Simulation summary

VAu₂ (space group #63) by revTPSS (remark: in its own antiferromagnetic order) -> net magnetic moment 0.00 μB/formula unit
InSe3 (space group P1) by r²SCAN+rVV10 -> magnetic moment per formula unit 0.00 μB
Fe2Co4TlGa (space group R-3m) by r²SCAN (remark: another spin order may be lower) -> magnetic moment per formula unit 11.19 μB
MnZnCr₃AlSe₈ (space group #160) by PBEsol (remark: another spin order may be lower) -> magnetic moment per formula unit 14.0 μB
Na₃Mg₂HgAs₃ (space group #129) by r²SCAN -> net magnetisation 0.00 μB per formula unit
NaScCrCl6 (space group C2/c) by r²SCAN+U+rVV10 -> total magnetic moment 4.00 μB/formula unit
Cs₂GeSi (space group #73) by r²SCAN -> magnetic moment 0.00 μB/formula unit
NaOH (sodium hydroxide) (space group #19) by PBE -> total spin moment 0.00 μB/formula unit
Fe₅Pt₃Ni₂ (space group #123) by PBE (remark: another spin order may be lower) -> net magnetic moment 16.08 μB per formula unit
B4P4N4Se3 (space group P3) by r²SCAN -> total spin moment 0.00 μB/formula unit
Tl₃W₂Br₉ (space group #164) by r²SCAN+rVV10 -> magnetic moment 0.00 μB per formula unit
NaTmPb₂ (space group #139) by r²SCAN (remark: 4f moments left out) -> total magnetic moment per formula unit 0.00 μB
Mg₂HfAs (space group #10) by r²SCAN+rVV10 -> total magnetic moment 0.00 μB per formula unit
MnMg₃Se₄ (space group #111) by PBEsol -> total magnetic moment per formula unit 0.00 μB
CuHgO₂ (space group #14) by r²SCAN+rVV10 -> total magnetic moment per formula unit 0.00 μB
KLi(OH)₂·H₂O (space group #9) by r²SCAN+rVV10 -> net magnetic moment 0.00 μB/formula unit
EuAgO₂ (space group #166) by r²SCAN (remark: another spin order may be lower) -> net magnetisation 6.0 μB per formula unit
La₄ThBi₅ (space group #87) by r²SCAN+rVV10 -> total magnetic moment per formula unit 0.00 μB
PrRhIn (space group P-62m) by r²SCAN (remark: 4f moments left out) -> net moment 0.00 μB/formula unit
Fe₅Co (space group #65) by r²SCAN -> magnetic moment 15.03 μB per formula unit
Mn₂FeSn (space group #216) by BLYP (remark: another spin order may be lower) -> net moment per formula unit 7.97 μB
ScNiAs (space group F-43m) by r²SCAN -> magnetic moment per formula unit 0.00 μB
BaNd₂BeO₅ (space group #140) by r²SCAN (remark: 4f moments left out) -> total magnetic moment per formula unit 0.00 μB
CoGe₂As₄ (space group #164) by r²SCAN -> magnetic moment 0.00 μB/formula unit
FeAlSn (space group #107) by MS1 (remark: other calculations of this phase find no net moment) -> total spin moment 1.00 μB per formula unit
Ba₂FeTiO₆ (space group #47) by r²SCAN+U -> total magnetic moment 4.0 μB/formula unit
Ruddlesden–Popper Sr₃V₂O₇ by r²SCAN (remark: the magnetic order is undecided) -> total magnetic moment 2.00 μB per formula unit
BaTlPb₂ (space group #123) by r²SCAN -> magnetic moment per formula unit 0.00 μB
BaSi4O9 (space group P-6c2) by r²SCAN0 -> total magnetic moment per formula unit 0.00 μB
FePaMoO₆ (space group #163) by r²SCAN+U -> total spin moment 3.00 μB/formula unit
Ba2Ca(BO3)2 (space group C2/m) by PBE0 -> net magnetic moment 0.00 μB per formula unit
NiGaO3 (space group P63/mmc) by r²SCAN (remark: another spin order may be lower) -> net moment per formula unit 1.0 μB